MnCuSb (copper manganese antimonide) (P4/nmm, no. 129) | r²SCAN | density 7.43 g/cm^3 | cohesive energy per atom 3.30 eV atom⁻¹ | DOS(E$_{F}$) 0.267 per eV per atom
Ba(OH)2 (P21) | r2SCAN+rVV10 | density 4.73 g/cm^3 | cohesive energy per atom 4.48 eV atom⁻¹ [measured: Ba(OH)2 (rhombic): density = 4.5 g/cm³ (293 K)]
NaLiTa$_{2}$O$_{6}$ (R3, no. 146) | r²SCAN | density 7.17 g/cm^3 | E$_{compound}$ − E$_{competing}$ phases 20 meV per atom | cohesive energy per atom 6.44 eV atom⁻¹
ThHfO$_{4}$ (I4$_{1}$/amd, no. 141) | r²SCAN | density 8.18 g/cm^3 | E$_{compound}$ − E$_{competing}$ phases 251 meV per atom | cohesive energy per atom 7.69 eV atom⁻¹